Calculated properties

compound & symmetry & functional & result \\
\hline
MoCo3 intermetallic & I4/mmm & PET-OMat-S (machine-learned potential) & conventional cell volume 92.97 Å³; number of formula units Z 2 \\
La2AgZn3 & Cm & SevenNet-l3i5 (machine-learned potential) & conventional cell volume 281.0 Å³; number of atoms in the cell 12; volume per atom 23.41 Å³ \\
calcium barium oxide (Ca3BaO) & Pm-3m & PBEsol & conventional cell volume (Z = 1) 145.9 Å³; volume per atom 29.18 Å³ \\
C8H26Al2N4 & P-1 & PET-OMat-S+D3(BJ) (machine-learned potential) & conventional cell volume 329.7 Å³; number of atoms in the cell 40; volume per atom 8.242 Å³ \\
As5Ga6N & P3m1 & PET-OMat-S (machine-learned potential) & conventional cell volume (12 atoms) 261.1 Å³ \\
Ta2CoAl3 intermetallic & R-3m & PBEsol & conventional cell volume (hexagonal axes, 18 atoms) 259.5 Å³ \\
Ge2NiPt3Si2 & Pm & PBEsol & conventional cell volume (Z = 1) 118.8 Å³ \\
cesium iron bromide (Cs2FeBr4) & P-1 & r2SCAN+U+rVV10 & conventional cell volume 524.4 Å³; number of atoms in the cell 14; volume per atom 37.46 Å³ \\
Ca2ScRuO6 & R-3 & PBE & conventional cell volume (hexagonal axes) 368.3 Å³; number of formula units Z 3 \\
TaIr2Cu intermetallic & Immm & HSE06 & conventional cell volume 115.3 Å³; number of atoms in the cell 8; volume per atom 14.41 Å³ \\
As4BeMgPbSn & P1 & MACE-MPA-0 (machine-learned potential) & conventional cell volume 624.0 Å³; number of formula units Z 3 \\
cesium manganese iron antimonide (Cs3Mn4Fe2Sb6) & C2/m & r2SCAN & conventional cell volume (Z = 2) 930.9 Å³ \\
titanium oxide (Ti9O) & C2/m & PBE & conventional cell volume (Z = 4) 640.0 Å³; volume per atom 16.00 Å³ \\
gallium aluminum nitride (Ga5AlN6) & Cm & PBE & conventional cell volume 280.4 Å³; number of formula units Z 2; volume per atom 11.68 Å³ \\
silver cobalt sulfide (AgCoS2) & R-3m & r2SCAN & conventional cell volume (hexagonal axes) 205.9 Å³; number of atoms in the cell 12 \\
calcium iridium platinum silicide (CaIrPtSi2) & I-4m2 & MS1 & conventional cell volume 166.3 Å³; number of formula units Z 2 \\
aluminum bismuth phosphide (Al2BiP) & P-4m2 & r2SCAN & conventional cell volume (4 atoms) 102.9 Å³ \\
tin cadmium selenide (SnCdSe2) & P4mm & rev-vdW-DF2 & conventional cell volume (4 atoms) 108.5 Å³ \\
HfAgNiCu intermetallic & Pmmm & r2SCAN+rVV10 & conventional cell volume 59.26 Å³; number of atoms in the cell 4; volume per atom 14.81 Å³ \\
C6Si5Sn & P3m1 & GFN1-xTB (tight binding) & conventional cell volume (12 atoms) 139.0 Å³; volume per atom 11.59 Å³ \\
YPt2Pd intermetallic & P4/mmm & MS2 & conventional cell volume 67.35 Å³; number of atoms in the cell 4 \\
As4In6NP & Pmm2 & PBEsol & conventional cell volume 302.3 Å³; number of formula units Z 1 \\
scandium tin selenide (ScSnSe3) & R-3 & r2SCAN+rVV10 & conventional cell volume (hexagonal axes) 790.2 Å³; number of atoms in the cell 30; volume per atom 26.34 Å³ \\
Cu2Au2Zn7 intermetallic & C2/m & r2SCAN & conventional cell volume 318.3 Å³; number of formula units Z 2 \\
B2NP & P3m1 & r2SCAN+D3(BJ)-ATM & conventional cell volume (8 atoms) 85.43 Å³ \\
Co2PtAl & Pmmm & EAM (force field) & conventional cell volume (Z = 1) 52.66 Å³ \\
IO7Sb5 & P21/c & B3LYP & conventional cell volume (Z = 4) 1214 Å³ \\
molybdenum gallium oxide (MoGaO4) & I41/a & r2SCAN & conventional cell volume (24 atoms) 233.3 Å³; volume per atom 9.719 Å³ \\
uranium tin sulfide (USn2S5) & C2/c & r2SCAN+rVV10 & conventional cell volume (Z = 4) 831.0 Å³ \\
rhombohedral GeTe & - & RPBE & conventional cell volume (hexagonal axes, Z = 3) 176.4 Å³ \\
GeO4Sn & Cmmm & rigid-ion Morse (force field) & conventional cell volume 127.6 Å³; number of formula units Z 2 \\
C2Hf3N & Immm & PBEsol & conventional cell volume 143.1 Å³; number of atoms in the cell 12 \\